Simulation summary

At the DFT-r2SCAN level, InHfSc (space group I4mm) shows a ΔH_f of -0.3 eV/atom.

According to DFT-r2SCAN, BiCuMg14 (space group P-6m2) has a ΔH_f of 0.0 eV/atom.

At the DFT-r2SCAN level, Rh4Ni6Ac5B10C5 (space group I-4m2) shows a ΔH_f of -0.5 eV/atom.

According to r2SCAN+rVV10, CaEuSe2 (space group R-3m) has a ΔH_f of -2.3 eV/atom.

At the DFT-r2SCAN level, SnSi6 (space group C2/m) shows a ΔH_f of 0.0 eV/atom.

At the r2SCAN+U level, CoSr2O4 (space group P1) shows a ΔH_f of -2.3 eV/atom.

According to r2SCAN+D3, MnSiO3 clinopyroxene (remark: D3 may have made this false) has a ΔH_f of -2.6 eV/atom. Measurements on MnSiO3 (P-1) find a formation enthalpy of -1320.9 kJ/mol (298 K).

At the r2SCAN+rVV10 level, W2SnZrN6 (space group P4/mmm) shows a ΔH_f of -0.5 eV/atom.

At the DFT-r2SCAN level, WZnO4 (space group P21/c) shows a ΔH_f of -2.0 eV/atom. As measured, WZnO4 (monoclinic, P2/c) has a formation enthalpy of -1230.9 kJ/mol (298 K).

According to DFT-PBEsol, Pt2FeMn3 (space group P4/mmm) has a ΔH_f of -0.1 eV/atom.

At the r2SCAN+rVV10 level, HfTaS3Se (space group P3m1) shows a ΔH_f of -1.5 eV/atom.

At the BLYP level, Ca3Al2Se6 (space group R3) shows a ΔH_f of -1.6 eV/atom.